At the r2SCAN level, ScZn2Si (space group No. 123) shows a colour CIELAB (L*) of 83, a colour CIELAB (a*) of -2, a colour CIELAB (b*) of 0.00 and a colour CIELAB (C*) of 2.

At the r2SCAN level, zirconium(IV) selenide (ZrSe2) (space group No. 11) (at a temperature of 600 K) shows a cubic forces at classical thermal displacements percent of harmonic of 23, a four phonon percent of heat carrying phonons scattering of 9 and a tunnelling percent of conductivity of 6.